Calculated properties

## AuEuIn4 (Cmcm), (001) surface plane, terminated by a half-occupied layer of EuAuIn over In
r2SCAN results
γ_surf: 0.7 J/m2

## C18H13BrN2O2 (Pc)
r²SCAN+rVV10 results
electron band mass: 3.10 mₑ

## CsBS6 (Pmn21)
r²SCAN+rVV10 results
calculated bandgap: 2.4 eV

## AgAlGeSe4 (I-4)
r²SCAN+rVV10 results
remark: without LO-TO splitting
maximum zone-center phonon frequency (no LO-TO splitting): 355 cm⁻¹